According to r2SCAN linear response, D03 FeCo₃ (transition: Curie) has a Weiss temperature from linear-response exchange parameters of 2692 K and a magnon bandwidth from linear-response theory of 1436 meV.